{"compound": "half-Heusler NbRhSn", "method": "PET-MAD-S 1.6 (machine-learned potential)", "volume of the conventional unit cell [Å³]": 234.6, "number of formula units Z": 4}
{"compound": "CsF3Sn", "space_group": "R3c", "method": "LDA", "volume of the conventional unit cell (hexagonal axes, Z = 6) [Å³]": 609.4, "volume per atom [Å³]": 20.31}
{"compound": "CoSiSr", "space_group": "P4/nmm", "method": "PET-OMat-S (machine-learned potential)", "volume of the conventional unit cell (Z = 2) [Å³]": 138.5}
{"compound": "As2K2OSc2", "space_group": "I4/mmm", "method": "r²SCAN", "volume of the conventional unit cell [Å³]": 322.0, "number of formula units Z": 2}
{"compound": "ordered ZnSn0.5Si0.25Ge0.25N2", "space_group": "P1", "method": "PBE", "volume of the conventional unit cell (16 atoms) [Å³]": 199.6}
{"compound": "Co3Mn4Ni", "space_group": "Im-3m", "method": "r²SCAN", "volume of the conventional unit cell (Z = 2) [Å³]": 187.5, "volume per atom [Å³]": 11.72}
{"compound": "Pu", "space_group": "I4/mmm", "method": "AM05", "volume of the conventional unit cell (2 atoms) [Å³]": 36.67}
{"compound": "inverse perovskite Ba3OPb", "method": "PBE", "volume of the conventional unit cell (Z = 1) [Å³]": 175.1}
{"compound": "rock-salt SSc", "method": "r²SCAN", "volume of the conventional unit cell (8 atoms) [Å³]": 141.3}
{"compound": "AlCrO4Zn", "space_group": "P4_122", "method": "r²SCAN", "volume of the conventional unit cell (Z = 4) [Å³]": 275.5}
{"compound": "Na3O4P", "space_group": "P-43n", "method": "r²SCAN", "volume of the conventional unit cell [Å³]": 204.3, "number of formula units Z": 2, "volume per atom [Å³]": 12.77}
{"compound": "Br6Na2Pd", "space_group": "P-31m", "method": "r2SCAN+rVV10", "volume of the conventional unit cell (Z = 1) [Å³]": 265.7}
{"compound": "AuBr2Rb3", "space_group": "Immm", "method": "MACE-MPA-0 (machine-learned potential)", "volume of the conventional unit cell [Å³]": 508.0, "number of atoms in the cell": 12, "volume per atom [Å³]": 42.33}
{"compound": "IrNiSi", "space_group": "F-43m", "method": "vdW-DF-cx", "volume of the conventional unit cell (12 atoms) [Å³]": 168.0}
{"compound": "Cu2Pd", "space_group": "I4/mmm", "method": "r²SCAN", "volume of the conventional unit cell [Å³]": 75.75, "number of atoms in the cell": 6, "volume per atom [Å³]": 12.62}
{"compound": "BaMn2NdO5", "space_group": "P4/mmm", "method": "r2SCAN+U", "volume of the conventional unit cell [Å³]": 122.2, "number of formula units Z": 1}
{"compound": "Y3C", "space_group": "Immm", "method": "r²SCAN", "volume of the conventional unit cell (8 atoms) [Å³]": 208.4}
{"compound": "LuSc2F9", "space_group": "R-3", "method": "r²SCAN", "volume of the conventional unit cell (hexagonal axes) [Å³]": 454.3, "number of atoms in the cell": 36}
{"compound": "Hg5Mn2", "space_group": "P4/mbm", "method": "r²SCAN", "volume of the conventional unit cell [Å³]": 293.2, "number of atoms in the cell": 14, "volume per atom [Å³]": 20.94}
{"compound": "rhombohedral Cr2Se3", "method": "r²SCAN", "volume of the conventional unit cell (hexagonal axes, Z = 6) [Å³]": 614.4}
{"compound": "Al2Co3GaIn", "space_group": "C2/m", "method": "r²SCAN", "volume of the conventional unit cell (14 atoms) [Å³]": 193.8}
{"compound": "Hf2NiSi3", "space_group": "Fmmm", "method": "PBEsol", "volume of the conventional unit cell (48 atoms) [Å³]": 727.7, "volume per atom [Å³]": 15.16}
{"compound": "O2SnV", "space_group": "R-3m", "method": "HISS", "volume of the conventional unit cell (hexagonal axes) [Å³]": 161.4, "number of formula units Z": 3}
{"compound": "Co2Ir2Rh", "space_group": "Cmmm", "method": "r²SCAN", "volume of the conventional unit cell (Z = 2) [Å³]": 129.2}
{"compound": "CSc4Se3", "space_group": "Cmmm", "method": "r²SCAN", "volume of the conventional unit cell (16 atoms) [Å³]": 295.4}
{"compound": "RuPtGa2", "space_group": "Fm-3m", "method": "CHGNet 0.3.0 (machine-learned potential)", "volume of the conventional unit cell [Å³]": 232.8, "number of atoms in the cell": 16}
{"compound": "H2NPa", "space_group": "Fm-3m", "method": "r²SCAN", "volume of the conventional unit cell [Å³]": 139.5, "number of formula units Z": 4}
{"compound": "CuS2Sr", "space_group": "P4/nmm", "method": "r²SCAN", "volume of the conventional unit cell [Å³]": 169.2, "number of formula units Z": 2}
{"compound": "O3Sm2", "space_group": "C2/m", "method": "PET-OMat (a learned potential that was trained on PBE), at its own relaxed structure and not DFT's", "volume of the conventional unit cell [Å³]": 457.2, "number of atoms in the cell": 30, "volume per atom [Å³]": 15.24}
{"compound": "rhombohedral Sb", "space_group": "R-3m", "method": "r²SCAN", "volume of the conventional unit cell (hexagonal axes, 6 atoms) [Å³]": 188.9}
{"compound": "Bi2FeLaO6", "space_group": "R3", "method": "PET-OMat-S (machine-learned potential)", "volume of the conventional unit cell (hexagonal axes, 30 atoms) [Å³]": 461.5}
{"compound": "HfV5", "space_group": "P-3m1", "method": "PET-MAD-S 1.6 (machine-learned potential)", "volume of the conventional unit cell (Z = 1) [Å³]": 89.32}